First-principles data

Within PBE, MnNb3S6 [P6322] is found to have a mass density of 4.80 g/cm^3, an energy relative to the most stable decomposition products of -22 meV per atom, a cohesion energy of 5.42 eV/atom and a density of states at the Fermi level of 0.40 per eV per atom. In experiments on MnNb3S6 (P6322), the density is 4.78 g/cm³ (X-ray).
Within vdW-DF3-opt2, MgSO3 [R-3] is found to have a mass density of 2.81 g/cm^3 and an energy relative to the most stable decomposition products of 121 meV per atom.
rhombohedral Li3Sr3W2N7 [R-3m] was studied in r²SCAN, where its mass density equals 4.74 g/cm^3 and its cohesion energy equals 4.77 eV/atom.
Within r²SCAN, BaCu2Sb2 [P4/nmm] is found to have a mass density of 7.14 g/cm^3, an energy relative to the most stable decomposition products of -9 meV per atom, a cohesion energy of 3.53 eV/atom and a density of states at the Fermi level of 0.32 per eV per atom.